Computed values

With r2SCAN, we obtain for Ga on As's site next to O on As's site in zinc-blende GaAs [F-43m] a binding energy (positive if they attract) (Ga_As(0) + O_As(+1) → Ga_As–O_As(+1)) of 0.42 eV, a binding energy (positive if they attract) (Ga_As(-1) + O_As(+1) → Ga_As–O_As(0)) of 0.59 eV and a binding energy (positive if they attract) (Ga_As(-2) + O_As(+1) → Ga_As–O_As(-1)) of 0.82 eV.

With r²SCAN+U, we obtain for triclinic CaCo2(P2O7)2 [P1, #1] a mean field temperature of 72 K, a Curie Weiss temperature of -92 K, a magnon bandwidth of 11 meV and a fastest magnon speed of 6.4 km/s.

Calculations on Sc2AsSe [Pmmn] with r2SCAN yield a formation energy of -1.78 eV per atom.

With r2SCAN, we obtain for orthorhombic PdPtS2 [Pmmm, #47] a shear modulus of 28.3 GPa, a Young's modulus of 78.9 GPa, a Poisson ratio of 0.40, a density of 8.08 g/cm³, a hydrostatic bulk modulus of 117 GPa and a universal anisotropy index of 3.4.

With r2SCAN, we obtain for monoclinic Ag2Cr2PS6 [C2/m, #12] a field gradient Vzz (P) of -1.08 ×10²¹ V/m² and a field gradient's asymmetry (P) of 0.20.

Calculations on orthorhombic HgCd2Se2S [Cmc21, #36] with HSE06 yield a calculated band gap of 1.20 eV.

Calculations on monoclinic BaV2O6 [C2/m, #12] with r2SCAN yield a field gradient Vzz (Ba) of 5.11 ×10²¹ V/m², a field gradient's asymmetry (Ba) of 0.28, a quadrupole coupling size (Ba) of 29.2 MHz, a highest NQR line (Ba) of 14.8 MHz, a field gradient Vzz (V) of 5.33 ×10²¹ V/m² and a field gradient's asymmetry (V) of 0.24.

Calculations on monoclinic Ba5BiSbO2 [Cm, #8] with PBEsol yield a formation energy of -1.72 eV per atom.

Calculations on tetragonal BaMg4In8 [I4/mmm, #139] with r2SCAN yield a superconducting gap of 0.20 meV, a gap spread of 32 %, a London penetration depth of 42 nm, a coherence length of 630 nm, a Sommerfeld coefficient with phonon enhancement of 19 mJ/(K² mol of formula units) and a states of both spins at Fermi level of 0.38 per eV per atom.

With r2SCAN, we obtain for Hg6TiP4Cl7 [Pa-3] a net magnetic moment of 0.00 μB per atom.

Calculations on YbOCl [R-3m] (at 300 K) with r²SCAN+rVV10 yield a frequency below which heat is carried in 100 nm grains (50%) of 82 cm-1 and a frequency below which heat is carried in 100 nm grains (90%) of 146 cm-1.

Calculations on monoclinic CsK2ZrCl8 [P2/m, #10] with r²SCAN+rVV10 yield a mean electron effective mass of 0.21 electron masses.

With HSE12, we obtain for B2 CoHf a net magnetic moment of 0.50 μB per atom.

Calculations on monoclinic BaMg2Sb2 [C2/c, #15] with r2SCAN yield an energy relative to the I4/mmm structure of 53.06 meV/atom.

With r²SCAN+U, we obtain for tetragonal Li2PuCl6 [P42/mnm, #136] a mean Bader basin volume (Li) of 3.8 Å³, a mean Bader basin volume (Pu) of 18.1 Å³ and a mean Bader basin volume (Cl) of 32.0 Å³.

With r²SCAN and r²SCAN+rVV10, we obtain for orthorhombic CsPbPS4 [Pnma, #62] (remark: has imaginary modes) an electronic permittivity of 4.94, a refractive index of 2.22, a birefringence of 0.319, a reflectance below the gap of 0.144, an electronic polarisability of 26.2 Å³ per formula unit and a highest polar longitudinal frequency of 587 cm-1.

Calculations on LaSc3Te6 [P21/m] with r²SCAN+rVV10 yield a bulk modulus of 54 GPa.

Calculations on C4H6N2S2Sn [Pmmn] (at 3 GPa) with r²SCAN+D3(BJ) yield a mean electron effective mass of 0.87 electron masses.

With r²SCAN+rVV10, we obtain for an Ag (111) coating on V-terminated V2AlC (0001) a work of separation of 3.17 J/m², a work of adhesion (at most twice the metal's surface energy) of 2.48 J/m², a contact angle of 0 degrees and a spacing of 2.41 Å.

With r2SCAN, we obtain for tetragonal V5MoRu4 [P4/mmm, #123] a Curie temperature of 299 K, a mean field temperature of 369 K, a Curie Weiss temperature of 369 K and a magnon bandwidth of 489 meV.

Calculations on orthorhombic YZn10Al2 [Fmmm, #69] with r2SCAN yield a mean Bader charge (Y) of 1.59 e, a mean Bader charge (Zn) of -0.31 e and a mean Bader charge (Al) of 0.75 e.

With r2SCAN, we obtain for La2Ni3Zn [Fmmm] an elastic constant (C11) of 93.5 GPa, an elastic constant (C12) of 60.2 GPa, an elastic constant (C13) of 60.5 GPa, an elastic constant (C22) of 112 GPa, an elastic constant (C23) of 99.9 GPa and an elastic constant (C33) of 113 GPa.

With r2SCAN, we obtain for orthorhombic La2RhPd [Amm2, #38] an absorption of a small sphere in water (400 to 700 nm) of 15 μm²/μm³ and an absorption of a small sphere in water (700 to 1350 nm) of 5.4 μm²/μm³.

With r²SCAN+rVV10, we obtain for monoclinic C11H8AuCl2N [Cc, #9] an electron mass (along b) of 1.9 m_e, an electron mass (at 2° from [10−1]) of 6.8 m_e and an electron mass (at 25° from the normal to the ab plane) of 32 m_e.

With r²SCAN+rVV10 and r²SCAN, we obtain for HfS3 [P21/m] an electron Frohlich coupling of 0.759, an electron polaron binding of 26 meV, an electron polaron mass of 0.82 m_e and a mean longitudinal polar phonon of 34 meV.

Calculations on a Re (0001) coating on Mg2SiO4 (100) with r²SCAN+rVV10 with HSE06 band edges yield an electron barrier of 3.12 eV.

Calculations on Tl2ReI2Br4 [C2/m] with r²SCAN+rVV10 shifted to the HSE06 gap yield a refractive index at 589 nm (at 11° from a) of 2.57, a refractive index at 589 nm (at 56° from c) of 2.59 and a refractive index at 589 nm (along b) of 2.60.

With r²SCAN+rVV10, we obtain for monoclinic C3H6ClN3 [P21/c, #14] a nearest neighbours (H–N) of 1.03 Å, a nearest neighbours (C–H) of 1.08 Å, a nearest neighbours (C–N) of 1.33 Å and a nearest neighbours (H–Cl) of 2.04 Å.

With r²SCAN+rVV10, we obtain for orthorhombic Rb2CuMoSe4 [Fddd, #70] a calculated least direct gap of 0.27 eV.

With r2SCAN, we obtain for monoclinic Na2Pr4O2Cl9 [P21/m, #11] (remark: 4f levels left out; 4f moments left out) a gap slope with pressure of -58.4 meV/GPa, a calculated gap slope with log volume of 2.02 eV, a calculated least direct gap slope with log volume of 1.95 eV, a log moment slope with log volume of 0.03 and a hydrostatic bulk modulus of 34.6 GPa.

With r²SCAN+U, we obtain for a (001)-oriented surface of orthorhombic LiVO(PO4) (outermost layer a half-occupied layer of O, subsurface V, O, P, Li2O4, P, O, V and 4 O, from the bulk band edges) a surface electron affinity of 3.97 eV.

Calculations on the Fe_Ga–Li_Ga pair in hexagonal GaN with HSE06 yield a net spin moment (charge +1) of 6 μB, a net spin moment (charge -1) of 4 μB and a net spin moment (charge -2) of 5 μB.